Computed values

DFT (r2SCAN) run on tetragonal ZrTiPdCu (P4mm) finished: elastic modulus c11 = 193 GPa, elastic modulus c12 = 112 GPa, elastic modulus c13 = 115 GPa, elastic modulus c33 = 193 GPa, elastic modulus c44 = 81.9 GPa, elastic modulus c66 = 71.2 GPa
hybrid DFT (HSE06) run on TlRu(PO4)2 (R-3) finished: calculated E_gap = 1.4 eV
DFT (r2SCAN) run on Y2MnNi4Ge3 (P-4m2) finished: magnetic moment per atom = 0.0 μB/atom
hybrid DFT (HSE06) run on Gd3O4Br (Cmcm) finished: calculated minimum direct band gap = 5.50 eV